| Crystal | Symmetry | Case | Method | Remark | Result |
|---|---|---|---|---|---|
| TaW2Mo | F-43m | (110) surface, 4.5 Å film | rev-vdW-DF2 | doubtful | electronic DOS in a window of about ±0.2 eV centered on the Fermi energy 0.872 states/eV per atom |
| Ag5In | P-62m | - | optB88-vdW | - | electronic DOS in a window of about ±0.2 eV centered on the Fermi energy 0.287 states/eV per atom |
| RuPt2Al4 | R-3m | uniaxially strained by +2% along [0001], zero transverse strain | HSE12s+SOC | - | electronic DOS in a window of about ±0.2 eV centered on the Fermi energy 0.214 states/eV per atom; energy relative to the unstrained structure 5.565 meV/atom; σ (uniaxial, tension positive) 5.890 GPa |
| Co4Pt3 | Imm2 | - | DFT-r2SCAN | - | electronic DOS in a window of about ±0.2 eV centered on the Fermi energy 0.806 states/eV per atom; spin polarisation near the Fermi level -62.87 %; largest atomic spin magnetic moment 2.099 μB |
| Nb2V3Al | R-3m | biaxially strained by +1.2% in the (11-20) plane | r²SCAN+SOC | - | electronic DOS in a window of about ±0.2 eV centered on the Fermi energy 0.996 states/eV per atom; energy relative to the unstrained structure 3.356 meV/atom; average in-plane stress (tensile positive) 2.883 GPa |
| Y6O | P-31m | - | WC | - | electronic DOS in a window of about ±0.2 eV centered on the Fermi energy 1.473 states/eV per atom |
| HfCoIn5 | P4/mmm | - | DFT-r2SCAN | - | electronic DOS in a window of about ±0.2 eV centered on the Fermi energy 0.430 states/eV per atom; arithmetic mean of the Voigt and Reuss shear moduli 37.20 GPa; isotropic Young's modulus in the Voigt–Reuss–Hill (VRH) scheme 98.32 GPa; elastic stiffness c11 151.0 GPa; elastic stiffness c12 51.00 GPa; elastic stiffness c13 69.20 GPa |
| Sc3InB4 | Pmmm | - | DFT-PBEsol | - | electronic DOS in a window of about ±0.2 eV centered on the Fermi energy 0.381 states/eV per atom; arithmetic mean of the Voigt and Reuss shear moduli 114.3 GPa; isotropic Young's modulus in the Voigt–Reuss–Hill (VRH) scheme 267.7 GPa; ν (Hill average) 0.171; longitudinal wave velocity of the polycrystalline aggregate 7.708 km/s; transverse acoustic velocity vT in polycrystalline form 4.856 km/s |
| AgCu5 | R32 | keeping the RhCu5 lattice | optB88-vdW | - | electronic DOS in a window of about ±0.2 eV centered on the Fermi energy 0.310 states/eV per atom |
| MAX-phase niobium gallium carbide | - | biaxially strained by +1.2% in the (11-20) plane | DFT-PBEsol | - | electronic DOS in a window of about ±0.2 eV centered on the Fermi energy 0.436 states/eV per atom; energy relative to the unstrained structure 4.542 meV/atom; average in-plane stress (tensile positive) 4.224 GPa |
| Ta3GaC | Cmcm | - | vdW-DF | - | electronic DOS in a window of about ±0.2 eV centered on the Fermi energy 0.382 states/eV per atom |
| Ni2AuCuIn2 | P3m1 | - | vdW-DF | - | electronic DOS in a window of about ±0.2 eV centered on the Fermi energy 0.471 states/eV per atom |
| BaAgIn6 | P4/mmm | - | HISS+SOC | doubtful: the k-mesh, or the interpolation on it, may be too coarse | electronic DOS in a window of about ±0.2 eV centered on the Fermi energy 0.292 states/eV per atom |
| Y4Au3Cd | P4/mmm | - | vdW-DF3-opt1 | - | electronic DOS in a window of about ±0.2 eV centered on the Fermi energy 0.701 states/eV per atom |
| B20 PtAl | P213 | - | DFT-PBEsol | - | electronic DOS in a window of about ±0.2 eV centered on the Fermi energy 0.211 states/eV per atom |
| CrMoIr2 | P2/m | keeping the CrFeIr2 lattice | DFT-r2SCAN | - | electronic DOS in a window of about ±0.2 eV centered on the Fermi energy 0.670 states/eV per atom |
| Pt5Cu2Ni | R-3m | - | BEEF-vdW | - | electronic DOS in a window of about ±0.2 eV centered on the Fermi energy 1.079 states/eV per atom; spin polarisation near the Fermi level -10.23 %; largest atomic spin magnetic moment 0.695 μB |
| Fe2CoPdNi2 | C2/m | (100)-oriented surface, thickness t = 11.3 Å | DFT-r2SCAN | - | electronic DOS in a window of about ±0.2 eV centered on the Fermi energy 0.751 states/eV per atom; spin polarisation near the Fermi level -63.61 %; largest atomic spin magnetic moment 3.246 μB |
| In2AlP2Sb | P-3m1 | - | MS0 | - | electronic DOS in a window of about ±0.2 eV centered on the Fermi energy 0.353 states/eV per atom |
| Mg2Pd3Zn | P4/mmm | - | DFT-r2SCAN | - | electronic DOS in a window of about ±0.2 eV centered on the Fermi energy 0.270 states/eV per atom |
| SrAu2Zn2 | P4/nmm | - | DFT-HSE06 | doubtful | electronic DOS in a window of about ±0.2 eV centered on the Fermi energy 0.387 states/eV per atom |
| Pd8Ag | I4/mmm | - | DFT-PBEsol | - | electronic DOS in a window of about ±0.2 eV centered on the Fermi energy 1.444 states/eV per atom |
| Sn3Si6C | Imm2 | biaxially strained by +0.5% in the (001) plane | DFT-r2SCAN | doubtful: the k-mesh, or the interpolation on it, may be too coarse | electronic DOS in a window of about ±0.2 eV centered on the Fermi energy 0.127 states/eV per atom |
| ordered CaCuP0.5As0.5 | P-6m2 | - | WC+SOC | - | electronic DOS in a window of about ±0.2 eV centered on the Fermi energy 0.155 states/eV per atom |